Computed values

Na2BePbP2 (P3m1) by GGA-PBEsol => unit-cell volume (Z = 1) 129.3 Å³
TiSn2VSe3S5 (Pm) by rev-vdW-DF2 => unit-cell volume (Z = 1) 264.0 Å³
RbMoTeO6 (P312) by PET-MAD-S 1.6 (machine-learned potential) => unit-cell volume 153.7 Å³, number of formula units Z 1
Ge3Sb4 (P-3m1) by r2SCAN+rVV10 => unit-cell volume (Z = 10) 1925 Å³, volume per atom 27.50 Å³
BeHg4Se3TeS (C2) by GGA-PBEsol => unit-cell volume (40 atoms) 1058 Å³
Ca3Mg2As2Te2 (R-3m) by r2SCAN+rVV10 => unit-cell volume (hexagonal axes) 726.6 Å³, number of atoms in the cell 27
Ag3ZnF7 (Cm) by r²SCAN => unit-cell volume 298.5 Å³, number of formula units Z 2
cubic Laves phase SrIr2 by GGA-PBEsol => unit-cell volume (24 atoms) 446.0 Å³
Pt5CdP (P4/mmm) by PET-OMat-S (machine-learned potential) => unit-cell volume (Z = 1) 112.6 Å³
K4Nb2Mo3O16 (Fmm2) by r²SCAN => unit-cell volume 1302 Å³, number of atoms in the cell 100
Na3TaF8 (C2/c) by LDA => unit-cell volume (48 atoms) 552.9 Å³
AlLa (Pm-3m) by PET-OMAD-S (machine-learned potential) => unit-cell volume (Z = 1) 51.94 Å³
AgScPt2Ga2 (P-3m1) by r2SCAN-L => unit-cell volume (Z = 1) 100.3 Å³
TaTiV2O8 (Cm) by CHGNet 0.3.0 (machine-learned potential) => unit-cell volume (Z = 2) 306.4 Å³
Zr2SiAs3 (P-4m2) by r²SCAN => unit-cell volume 111.3 Å³, number of atoms in the cell 6
IrPdGeSi (Pm) by GGA-PBE => unit-cell volume (Z = 2) 125.0 Å³, volume per atom 15.62 Å³